compound & symmetry & system & method & remark & cleavage energy [J/m2] \\
\hline
monoclinic ScTeSe$_{4}$ & C2/m, no. 12 & free-standing 2D crystal, 3 layers & r²SCAN+D3(BJ) & doubtful: the cells may differ in a second way, such as a distortion that only some of them made, so their differences needn't come from the stated change & 0.44 \\
monoclinic TaMo$_{2}$S$_{6}$ & Cm, no. 8 & free-standing 2D crystal, 1 layer & r²SCAN+D3(BJ)-ATM & - & 0.36 \\
hexagonal InGaS$_{2}$ & P6$_{3}$mc, no. 186 & free-standing 2D crystal, 3 layers & r²SCAN+D3(BJ) & - & 0.28 \\
monoclinic ZrPtSSe$_{3}$ & Pm, no. 6 & free-standing 2D crystal, 3 layers & HSE06+D3 & - & 0.31 \\